First-principles data

Formula  Symmetry  Case  Method  Remark  Result  lab value
BaCo2Ga5  Immm  -  r2SCAN meta-GGA  -  elastic constant (C11) 147 GPa; elastic constant (C12) 41.5 GPa; elastic constant (C13) 10.6 GPa; elastic constant (C22) 147 GPa; elastic constant (C23) 40.2 GPa; elastic constant (C33) 87.4 GPa  -
Pt2AuS4  P2/m  for T = 300 K  r2SCAN meta-GGA  -  lattice thermal conductivity 1.5 W/(m K); isotopically pure lattice thermal conductivity 1.5 W/(m K); lattice thermal conductivity in 100 nm grains 1.3 W/(m K); lattice thermal diffusivity 0.79 mm²/s; isochoric heat capacity 1.92 MJ/(m³ K); heat capacity weighted anharmonic linewidth percent of frequency 5.2  -
Ba4AuIn2  I4/mmm  -  r2SCAN meta-GGA  -  width of hyperbolic range 0.00 eV; mean interband ε2 from 800 to 2500 nm 29  -
SrZnAs0.233Sb0.767F  P4/nmm  random mixed crystal  HSE06 hybrid DFT  -  calculated gap bowing 0.10 eV  -
Mn5Fe  P-62m  -  optB88-vdW  -  density of states within about 0.2 eV of the Fermi level 1.291 states/eV per atom  -
NaAg2Br3  I4/mmm  -  r2SCAN+rVV10  -  volume 24.1 Å³ per atom  -
SnTe  Pnma  uniaxial strain ∥ [010]: +1%  rev-vdW-DF2  doubtful: the gap is so narrow that the bands may be crossed or inverted  calculated smallest direct gap 0.425 eV  unstrained SnTe (Fm-3m): band gap 0.3 eV (0 K)
ScCd2Sn  P4/mmm  -  r2SCAN meta-GGA  -  colour CIELAB (L*) 84; colour CIELAB (a*) -2; colour CIELAB (b*) 10; colour CIELAB (C*) 10  -
K2AgBi  Cmcm  -  HSE06 hybrid DFT  -  calculated band gap 1.37 eV  -
Tl2Ag2Se3S  C2  -  r2SCAN+rVV10  -  band centre from the Fermi level (filled shells, Se 4p) -2.75 eV; electrons per atom (filled shells, S 3p) 4.7; band centre from the Fermi level (filled shells, S 3p) -3.05 eV  -
Zn2V3O8  R-3m  -  r2SCAN+U  -  bulk modulus 162 GPa  -
GdGaO3  R-3c  in the unit cell of GdAlO3  r2SCANh  -  largest spin moment on one atom 6.781 μB  -
Rb3Mo2Cl9  P6_3/mmc  -  r2SCAN+U+rVV10 and HSE06  -  strongest infrared line 329 cm-1; strongest infrared line's intensity 546 km/mol; total infrared intensity 1320 km/mol; highest polar longitudinal frequency 348 cm-1  -
Cu2FeScO4  P-3m1  -  r2SCAN with spin–orbit coupling  -  magnetic anisotropy constant 0.60 MJ/m³; magnetic anisotropy energy 0.36 meV per magnetic atom  -
La2GeP  Cmcm  -  r2SCAN+rVV10  -  elastic constant (C44) 25.6 GPa; elastic constant (C55) 76.6 GPa; elastic constant (C66) 34.2 GPa  -
SrY2Ir9  R-3m  -  r2SCAN meta-GGA  -  formation energy -0.51 eV per atom  -